Calculated properties

[PBEsol+DMFT] tetragonal Pt2NiAl3 (P-4m2), external pressure of 16 GPa: largest lasting moment of a d shell in the paramagnet = 0.111 μB, largest instantaneous moment of a d shell = 1.025 μB, mass enhancement of the quasiparticles = 1.227